Computed values

Li2NbBiO6 (R-3) by r²SCAN -> unit-cell volume (hexagonal axes, Z = 3) 335.2 Å³
rhombohedral bismuth (R-3m) by r2SCANh -> unit-cell volume (hexagonal axes, 6 atoms) 220.1 Å³
K2AuGaF6 (C2/m) by r²SCAN -> unit-cell volume (Z = 2) 364.0 Å³, volume per atom 18.20 Å³
InGaAl2N4 (P-42m) by rVV10 -> unit-cell volume (8 atoms) 98.50 Å³
Rb3SbF6 (R3) by r2SCAN+rVV10 -> unit-cell volume (hexagonal axes, Z = 3) 596.3 Å³
FeIn2TiO6 (P1) by r2SCAN+U -> unit-cell volume 116.5 Å³, number of atoms in the cell 10
SbI3Br2Cl6 (P-1) by r2SCAN+rVV10 -> unit-cell volume (Z = 1) 392.8 Å³
zuktamrurite (iron diphosphide) by PET-OMAD-S (machine-learned potential) -> unit-cell volume 73.82 Å³, number of atoms in the cell 6
niobium oxytribromide (C2/m) by r2SCAN+D3(BJ) -> unit-cell volume 493.9 Å³, number of atoms in the cell 20, volume per atom 24.69 Å³
RhTh2I2 (C2/m) by r2SCAN+rVV10 -> unit-cell volume (10 atoms) 334.3 Å³
LaAu5 (P4/mmm) by PBEsol -> unit-cell volume 118.7 Å³, number of atoms in the cell 6
Nb3CN2 (Pmmm) by PBE -> unit-cell volume (Z = 2) 131.6 Å³, volume per atom 10.96 Å³